Computed values

crystal, space group, functional, result
ZnHfSc2, "P4/mmm, no. 123", mBEEF, cell volume V (Z = 1) 83.76 Å³
LiCaPO4, P31c, r2SCAN meta-GGA, unit cell volume 485.5 Å³; number of atoms in the cell 42